First-principles data

- 2H-gallium(II) sulfide, substitutional Cl impurity at the S site, growth conditions most conducive to defect formation: r2SCAN+rVV10 with HSE06 band edges formation energy (charge +1, Fermi level at VBM) -0.06 eV, formation energy (charge 0, Fermi level at VBM) 1.51 eV, formation energy (charge -1, Fermi level at VBM) 3.21 eV
- stannite Ag₂CdGeSe₄ (space group I4̄2m), Cd monovacancy, growth conditions most conducive to defect formation: r2SCAN+rVV10 with HSE06 band edges formation energy (charge -2, Fermi level at VBM) 1.92 eV
- lithium hexafluoroarsenate (space group R3̄), substitutional Si impurity at the As site, growth conditions most conducive to defect formation: r2SCAN with HSE06 band edges (remark: further charges may be stable) formation energy (charge 0, Fermi level at VBM) 0.28 eV, formation energy (charge -1, Fermi level at VBM) 4.42 eV
- CsPrS₂ (space group R3̄m), substitutional Ba impurity at the Cs site, growth conditions most conducive to defect formation: r2SCAN+rVV10 with HSE06 band edges (remark: further charges may be stable) formation energy (charge +1, Fermi level at VBM) -2.05 eV, formation energy (charge 0, Fermi level at VBM) 0.91 eV
- BiIn2GaS6 (space group P21/m), S vacancy, site 2e at 0.01 0.25 0.78, in the growth that favours it most: r2SCAN+rVV10 with HSE06 band edges (remark: further charges may be stable) formation energy (charge +2, Fermi level at VBM) -1.57 eV, formation energy (charge +1, Fermi level at VBM) 0.05 eV, formation energy (charge 0, Fermi level at VBM) 1.29 eV, formation energy (charge -1, Fermi level at VBM) 3.46 eV, formation energy (charge -2, Fermi level at VBM) 5.53 eV
- CaAcAgTe3 (space group P21/m), interstitial H, in the growth that favours it most: r2SCAN+rVV10 with HSE06 band edges (remark: further charges may be stable) formation energy (charge +1, Fermi level at VBM) 1.07 eV, formation energy (charge 0, Fermi level at VBM) 2.04 eV, formation energy (charge -1, Fermi level at VBM) 2.90 eV
- ordered Mg₀.₅Cd₀.₅Se (space group P3m1), substitutional Al impurity at the Mg site, growth conditions most conducive to defect formation: r2SCAN+rVV10 with HSE06 band edges formation energy (charge +1, Fermi level at VBM) -1.47 eV, formation energy (charge 0, Fermi level at VBM) 0.85 eV
- CdInPSe (space group R3m), P vacancy, in the growth that favours it most: r2SCAN+rVV10 with HSE06 band edges (remark: further charges may be stable) formation energy (charge +3, Fermi level at VBM) 0.62 eV, formation energy (charge +2, Fermi level at VBM) 1.20 eV, formation energy (charge +1, Fermi level at VBM) 1.25 eV, formation energy (charge 0, Fermi level at VBM) 2.17 eV, formation energy (charge -1, Fermi level at VBM) 3.08 eV, formation energy (charge -2, Fermi level at VBM) 4.99 eV
- AgInP₂Se₆ (space group P3̄1c), interstitial H atom, growth conditions most conducive to defect formation: r2SCAN+rVV10 with HSE06 band edges formation energy (charge +1, Fermi level at VBM) 0.68 eV, formation energy (charge -1, Fermi level at VBM) 2.49 eV
- Ag₆SiO₄(SeO₄) (space group I4₁/amd), substitutional Al impurity at the Si site, reservoirs: phases into which the host would decompose: r2SCAN with HSE06 band edges formation energy (charge 0, Fermi level at VBM) 1.50 eV, formation energy (charge -1, Fermi level at VBM) 1.70 eV
- Zr₂N₂Se (space group P6₃/mmc), Zr monovacancy, growth conditions most conducive to defect formation: r2SCAN with HSE06 band edges formation energy (charge +2, Fermi level at VBM) 5.40 eV, formation energy (charge 0, Fermi level at VBM) 6.30 eV, formation energy (charge -4, Fermi level at VBM) 8.44 eV
- AuInS (space group P2₁/c), interstitial S, growth conditions most conducive to defect formation: r2SCAN with HSE06 band edges (remark: further charges may be stable) formation energy (charge 0, Fermi level at VBM) 1.72 eV, formation energy (charge -1, Fermi level at VBM) 3.95 eV, formation energy (charge -2, Fermi level at VBM) 5.42 eV